We ran r²SCAN on RbK2GdV2O8 (#164) and found that its electric field gradient Vzz at Rb is -3.18 ×10²¹ V/m², its ηQ(Rb) is 0.00, its abs(CQ) for Rb is 10.3 MHz, its max. NQR freq. (Rb) is 5.13 MHz, its electric field gradient Vzz at K is -0.69 ×10²¹ V/m² and its ηQ(K) is 0.00.
We ran r²SCAN on Pd2InSn2 (#59) and found that its Pd 4d partial density of states at the Fermi level per eV per Pd atom is 0.18, its In 5s partial density of states at the Fermi level per eV per In atom is 0.13, its In 5p partial density of states at the Fermi level per eV per In atom is 0.20, its Sn 5s partial density of states at the Fermi level per eV per Sn atom is 0.11 and its Sn 5p partial density of states at the Fermi level per eV per Sn atom is 0.27.